DFT results

[r2SCAN+U] O12PbPu3Rb2 (No. 2): magnetisation = 0.076 T
[r2SCAN+U] F6LiMgV (No. 102): magnetisation = 0.24 T
[DFT (r2SCAN)] Hf6Rh5V (No. 59): magnetisation = 0.14 T, spin polarisation at Fermi level = -23 %
[r2SCAN+U] FeLa2O6Zn (No. 148): magnetisation = 0.39 T, spin polarisation at Fermi level = 100 %
[DFT (r2SCAN)] CoPt (No. 8): magnetisation = 1.06 T, spin polarisation at Fermi level = -62 %; vs measured: CoPt (L1_0, P4/mmm): saturation magnetisation = 0.99 T (298 K)
[DFT (r2SCAN)] AsLiO6Pu (No. 2): magnetisation = 0.18 T